Computed values

La4AgAuN in Cmcm by r2SCAN → modulus of rigidity 19.4 GPa, modulus of elasticity in tension 52.9 GPa, negative ratio of transverse to axial strain 0.36, mass density 7.45 g/cc, K 62.6 GPa, universal anisotropy index A^U 0.56